* hexagonal GST: r2SCAN with spin–orbit coupling (remark: The undoped crystal's own electrons and holes change the coefficient by 10 μV/K or more up to 10¹⁸ per cm³ at 300 K, up to 10¹⁹ at 600 K and up to 10²⁰ at 900 K, and the second set's often at heavier doping and lower temperature too. Those values hang on the gap, and on giving electrons and holes the same relaxation time. r2SCAN usually makes a gap too narrow. HSE06 gives these bands a gap of 0.25 eV) intrinsic a-axis conductivity normalised by the relaxation time τ at 600 K 1.7 ×10¹⁸ per Ω m s